Calculated properties

We ran r²SCAN on PdV [P4/mmm, no. 123] and found that its volume of the conventional unit cell is 28.96 Å³ and its number of formula units Z is 1.
When Hg5S4Se [I4/mmm, no. 139] is calculated with HSE06, the volume of the conventional unit cell is 430.3 Å³ and the number of formula units Z is 2.
When γ-HMnO2 [P2_1/c, no. 14] is calculated with r²SCAN, the volume of the conventional unit cell is 134.4 Å³ and the number of atoms in the cell is 16.
We ran HSE06 on AuPdRhZr [Pmmm, no. 47] and found that its volume of the conventional unit cell is 64.63 Å³, its number of atoms in the cell is 4 and its volume per atom is 16.16 Å³.
When H6O13CaS3 [R3c, no. 161] is calculated with r²SCAN+rVV10, the volume of the conventional unit cell (hexagonal axes, 138 atoms) is 1555 Å³.
When Al3Cu2CoZrScLi [Pm, no. 6] is calculated with PET-OMat-S (machine-learned potential), the volume of the conventional unit cell (Z = 1) is 143.4 Å³.
We ran PBEsol on Ta4Cu3 [P6/mmm] and found that its volume of the conventional unit cell is 104.2 Å³ and its number of formula units Z is 1.
We ran SevenNet-l3i5 (machine-learned potential) on TlTh2 [I4/mcm, no. 140] and found that its volume of the conventional unit cell is 376.1 Å³, its number of formula units Z is 4 and its volume per atom is 31.34 Å³.
We ran SCAN on KLiSO4 [I-4, no. 82] and found that its volume of the conventional unit cell is 216.6 Å³ and its number of atoms in the cell is 14.
We ran vdW-DF-C09 on GaBNSb [R3m, no. 160] and found that its volume of the conventional unit cell (hexagonal axes, Z = 3) is 184.4 Å³.
When LiIO3 [P63] is calculated with r²SCAN, the volume of the conventional unit cell (Z = 2) is 133.6 Å³.
We ran EAM (force field) on CuCo [P-6m2, no. 187] and found that its volume of the conventional unit cell (2 atoms) is 22.98 Å³ and its volume per atom is 11.49 Å³.